Computed values

HSE run on UNaO2Br2 (space group Amm2) finished: max abs(m) in U atomic spheres = 0.89 Bohr magnetons
HSE run on TiCuLa2Se5 (space group Cmc21) finished: max abs(m) in Ti atomic spheres = 0.81 Bohr magnetons
HSE run on Co2SrRbBr8 (space group P-1) finished: max abs(m) in Co atomic spheres = 2.63 Bohr magnetons, max abs(m) in Br atomic spheres = 0.33 Bohr magnetons